First-principles data

r²SCAN+rVV10 gives I-4 Ni3P(100) on top of I4/mcm Ta2B(211) a work of separation of 4.79 J/m², a shortest distance across of 2.07 Å and a contact potential of 0.17 eV.

r²SCAN+rVV10 gives F-43m ZnS(100) on top of Pm-3m LaAlO3(100), lattice match 3 a work of separation of 1.28 J/m², a shortest distance across of 1.90 Å and an interface dipole of 1.32 eV.

r²SCAN+rVV10 gives I4/mcm Mo2B(001) on top of F-43m AlP(100) (remark: this method failed a lab check: work of separation) a work of separation of 3.77 J/m².

r²SCAN+rVV10 gives R-3m LiPb(01-12) on top of Pmn2_1 AgCd2GaS4(100) (remark: this method failed a lab check: work of separation) a work of separation of 0.74 J/m².

r²SCAN+rVV10 gives R32 Ni3Se2(10-11) on top of P-6m2 TaN(10-10) a work of separation of 1.03 J/m², a shortest distance across of 2.02 Å and a contact potential of -0.797 eV.

r²SCAN+rVV10 predicts that Cmcm ZrSi2(001) on top of F-43m SiC(110) (remark: this method failed a lab check: work of separation) has a work of separation of 2.65 J/m².

r²SCAN+rVV10 predicts that R-3m SrNiF6(10-10) on top of R-3m LaCuO2(01-12) has a work of separation of 1.09 J/m², a shortest distance across of 2.16 Å and an interface dipole of 2.90 eV.

r²SCAN+rVV10 predicts that Fm-3m Rb2Te(111) on top of I-42d CuInSe2(103), lattice match 2 has a work of separation of 0.450 J/m², a shortest distance across of 2.81 Å and an interface dipole of -2.43 eV.

r²SCAN+rVV10 predicts that Fm-3m ZrC(100) on top of I4/mmm ZrH2(112) has a work of separation of 2.80 J/m², a shortest distance across of 2.25 Å and a contact potential of 0.885 eV.

r²SCAN+rVV10 predicts that the Ir(111)/SrO(001) (rock salt structure) interface (remark: this method failed a lab check: a work of adhesion's change between two substrates) has a work of separation of 1.03 J/m², a work of adhesion (at most twice the metal's surface energy) of 1.03 J/m² and a contact angle of 130 degrees.

r²SCAN+rVV10 gives Pbam Y4C5(010) on top of Fm-3m Cu(110), lattice match 4 a work of separation of 3.00 J/m², a shortest distance across of 2.01 Å and a contact potential of -1.39 eV.

r²SCAN+rVV10 gives P42/mnm TiO2(100) on P63/mmc MoTe2(0001) a work of separation of 0.31 J/m², a shortest distance across of 3.29 Å and an interface dipole of 0.40 eV.

r²SCAN+rVV10 gives Fm-3m Co(100) on top of Amm2 BaTiO3(100) (remark: this method failed a lab check: work of separation) a work of separation of 2.00 J/m².

r²SCAN+rVV10 predicts that Cm AlGa3N4(010) [wurtzite (11-20)] on top of P4/nmm WO3(001) has a work of separation of 0.798 J/m², a shortest distance across of 1.84 Å and an interface dipole of -0.255 eV.

r²SCAN+rVV10 predicts that the Sb(0001)/TiSi2(010) (C54 structure) interface has a work of separation of 0.89 J/m², a work of adhesion (at most twice the metal's surface energy) of 0.60 J/m², a contact angle of 0 degrees and a spacing of 1.90 Å.

r²SCAN+rVV10 gives R-3c Al2O3(0001) on Fm-3m GeTe(111) a work of separation of 0.57 J/m², a shortest distance across of 2.05 Å and an interface dipole of -0.04 eV.